When Ga₄C₂SSe in I4̄ is calculated with DFT (LDA), the conventional cell volume is 252.8 Å³, the number of formula units Z is 2 and the volume per atom is 15.80 Å³.
We ran MACE-MPA-0 (machine-learned potential) on ordered In₀.₆Al₀.₄N in Imm2 and found that its volume of the conventional unit cell (20 atoms) is 270.8 Å³.
We ran DFT (LDA) on HgNSe₃ in C2/m and found that its cell volume is 409.0 Å³ and its number of atoms in the cell is 20.
When CdSnAs₂ (cadmium tin diarsenide) in P4̄m2 is calculated with DFT-PBEsol, the cell volume V is 112.1 Å³, the number of formula units Z is 1 and the volume per atom is 28.03 Å³.